Calculated properties

| compound | symmetry | method | result |
|---|---|---|---|
| Fe5Co3 | Im-3m, No. 229 | r2SCAN | field gradient Vzz (Co) -1.33 ×10²¹ V/m²; field gradient's asymmetry (Co) 0.00; quadrupole coupling size (Co) 13.5 MHz; highest NQR line (Co) 2.89 MHz |
| Ni6AlSi | P4/mmm, No. 123 | r2SCAN | field gradient Vzz (Al) 0.14 ×10²¹ V/m²; field gradient's asymmetry (Al) 0.00; quadrupole coupling size (Al) 0.510 MHz; highest NQR line (Al) 0.153 MHz; field gradient Vzz (Si) -0.12 ×10²¹ V/m²; field gradient's asymmetry (Si) 0.00 |
| Al2AmSe4 | Cccm | r²SCAN+rVV10 | field gradient Vzz (Al) -0.87 ×10²¹ V/m²; field gradient's asymmetry (Al) 0.29; quadrupole coupling size (Al) 3.08 MHz; highest NQR line (Al) 0.908 MHz |
| CsLa2CuTeS3 | Cmcm | r²SCAN+rVV10 | field gradient Vzz (Te) -2.46 ×10²¹ V/m²; field gradient's asymmetry (Te) 0.23 |